First-principles data

We ran PBE0 on the Al–Si complex (Al_Hf–Si_Hf) in ordered Hf0.5Zr0.5O2 in Pc (an ordered alloy) (remark: the host may rearrange around Al_Hf–Si_Hf(+1)) and found that its E_bind (Al_Hf⁰ + Si_Hf⁺¹ -> (Al_Hf–Si_Hf)⁺¹, energy cost of separating the pair) is 0.49 eV.

When the Ba-Bi compound Ba5Bi3 in P63/mcm is calculated with r2SCAN+rVV10, the elastic tensor component C11 is 63.6 GPa, the elastic tensor component C12 is 18.6 GPa, the elastic tensor component C13 is 13.7 GPa, the elastic tensor component C33 is 33.4 GPa and the elastic tensor component C44 is 11.8 GPa.

We ran r2SCAN on Sr2RhPtSn4 in Amm2 and found that its partial DOS of Sr 4d states at EF per eV and Sr atom is 0.29, its partial DOS of Rh 4d states at EF per eV and Rh atom is 0.44, its partial DOS of Pt 5d states at EF per eV and Pt atom is 0.20, its partial DOS of Sn 5s states at EF per eV and Sn atom is 0.062 and its partial DOS of Sn 5p states at EF per eV and Sn atom is 0.32.

When the Y-Ru-Ga compound Y3Ru4Ga4 in Immm is calculated with r2SCAN, the total magnetic moment per atom is 0.15 μB/atom.

When ordered Mg0.25Hg0.75Se in P-43m is calculated with PBEsol, the polycrystalline transverse sound velocity is 1.423 km/s and the θD from elastic constants is 156.8 K.

We ran r2SCAN+U on Na3TiF6 in P21/c and found that its electron effective mass mn* (density of states) is 25 mₑ, its effective density of states in the conduction band at 300 K is 3.1e+21 cm^-3, its spacing of the two lowest conduction bands in the spin channel of the CBM is 0.00 eV, its ΔE from CBM to opposite-spin CBM is 0.66 eV, its effective hole mass for density of states calculations is 16 mₑ and its effective DOS Nv (T = 300 K) is 1.6e+21 cm^-3.

When YNbN2 (yttrium niobium nitride) in P63/mmc is calculated with r2SCAN, the softest optical mode frequency at q = 0 (negative if unstable) is 115.6 1/cm.

We ran rVV10 on a 2D sheet of MgAl2Se4 (magnesium aluminum selenide) in R-3m (2 layers) and found that its energy of cleavage is 0.30 J m⁻².

When the (111) surface of FeAl6 in Cmcm (ending in Al over Al and Al) is calculated with r2SCAN, the isotropic surface stress f (tensile positive) is 2.3 N/m.

We ran r2SCAN+rVV10 on Tl2SiS3 in P-1 and found that its vib. free energy (50 K) is 33 meV/atom, its vib. free energy (100 K) is 26 meV/atom, its vib. free energy (200 K) is -1 meV/atom, its vib. free energy (298 K) is -38 meV/atom, its vib. free energy (600 K) is -192 meV/atom and its vib. free energy (1000 K) is -454 meV/atom.

When Nb2Ta in C2/m (+1.5% uniaxial strain along [100], other dimensions held) is calculated with LDA, the DOS near EF (about ±0.2 eV) is 1.409 states/eV per atom, the mean magnitude of the group velocity on the Fermi surface is 4.757 10⁵ m/s, the energy difference ΔE with respect to the unstrained lattice is 2.572 meV/atom and the σ_uniaxial (tensile > 0) is 3.811 GPa.

We ran r2SCAN on Ca4DyO10B3 in Cm and found that its phonon cutoff frequency is 1369 1/cm, its zone-center wavenumber νLO of the highest longitudinal mode is 1365 1/cm, its first moment of the normalized phonon density of states is 465 1/cm, its Debye temperature from the mean phonon frequency is 891 K, its largest frequency gap in the phonon band structure is 280 1/cm and its zero-point vibrational energy (ZPVE) is 86.4 meV/atom.